Computed values

BOI (Pmn21, no. 31); DFT (PBE); total spin moment: 0.00 μB per formula unit
Ho6RuO12 (R-3, no. 148); DFT (r2SCAN) (remark: 4f moments left out; the magnetic order is undecided); magnetic moment per formula unit: 2.00 μB